First-principles data

1. TiVSb (I4/mmm, #139): PBE conventional cell volume 215.5 Å³, number of formula units Z 4
2. Pd5Cu4 (I4/mmm, #139): EAM (force field) conventional cell volume 245.3 Å³, number of atoms in the cell 18, volume per atom 13.63 Å³
3. Co2PdNi6 (C2/m, #12): SevenNet-l3i5 (machine-learned potential) conventional cell volume (18 atoms) 205.5 Å³
4. V7Mo (I4/mmm, #139): HISS conventional cell volume (Z = 2) 210.3 Å³
5. PtWSe4 (P2/m, #10): rev-vdW-DF2 conventional cell volume (Z = 1) 129.3 Å³, volume per atom 21.56 Å³
6. Ti2Sn3S10 (P-3m1): LDA conventional cell volume (Z = 1) 299.6 Å³
7. Mg4PtGa3 (Pmm2, #25): r2SCAN conventional cell volume (Z = 1) 147.0 Å³
8. FrK2TaTe4 (I-42m, #121): r²SCAN+rVV10 conventional cell volume 667.8 Å³, number of atoms in the cell 16
9. CuAlS2 (P42/m): WC (remark: doubtful: it relaxed to a cell whose proportions differ from the given one's by over 8%) conventional cell volume (8 atoms) 171.0 Å³
10. Ba3SrTi2Re2O12 (P63/mmc, #194): r2SCAN conventional cell volume (40 atoms) 521.6 Å³
11. RuCo2 (I4/mcm, #140): MACE-MPA-0 (machine-learned potential) conventional cell volume (12 atoms) 154.0 Å³
12. orthorhombic yttrium orthoferrite: rVV10 conventional cell volume (20 atoms) 230.8 Å³